Calculated properties

1. benitoite-type KMgP3O9, O self-interstitial: r2SCAN with HSE06 band edges (remark: further charges may be stable) emission width at 300 K (electron capture at charge -1) 0.93 eV
2. Sr4SeS3 in C2/m, Li on Sr's site, site 4i at 0.37 0 0.13: r2SCAN+rVV10 with HSE06 band edges (remark: further charges may be stable) emission width at 300 K (electron capture at charge 0) 0.41 eV
3. ferroelectric BaAl2O4, O vacancy defect, Wyckoff site 6c, atomic coordinates 0.18, 0.68, 0.74: r2SCAN with HSE06 band edges (remark: further charges may be stable) emission width at 300 K (hole capture at charge 0) 0.77 eV
4. AgAlSiSe4 in No. 82, Si vacancy defect: r2SCAN+rVV10 with HSE06 band edges (remark: further charges may be stable) emission width at 300 K (electron capture at charge 0) 0.52 eV
5. Sr2V2O7 in No. 12, Sr vacancy defect: r2SCAN with HSE06 band edges emission width at 300 K (electron capture at charge -1) 0.63 eV
6. BaSr2AlO4F in I4/mcm, O vacancy: r2SCAN with HSE06 band edges emission width at 300 K (hole capture at charge 0) 0.63 eV
7. GaN, Ga-site Mo: DD-RSH-CAM (remark: further charges may be stable) emission width at 300 K (electron capture at charge +2) 0.59 eV
8. SrS3 in No. 41, S-site Br, on the 8b lattice site at 0.14, 0.17, 0.64: r2SCAN+rVV10 with HSE06 band edges (remark: further charges may be stable) emission width at 300 K (electron capture at charge 0) 0.40 eV
9. beta-AgVO3 in No. 8, O-site Cl, at (0.43, 0, 0.85), Wyckoff 2a: r2SCAN with HSE06 band edges (remark: further charges may be stable) emission width at 300 K (hole capture at charge 0) 0.47 eV
10. RbHfF5 in No. 64, Hf-site Nb: r2SCAN with HSE06 band edges emission width at 300 K (hole capture at charge 0) 0.76 eV
11. HfO2 in No. 29, Hf-site C: DD-RSH-CAM emission width at 300 K (electron capture at charge +1) 0.76 eV
12. rutile TiO2 in P42/mnm, Pd on Ti's site: DD-RSH-CAM (remark: further charges may be stable) emission width at 300 K (electron capture at charge 0) 0.73 eV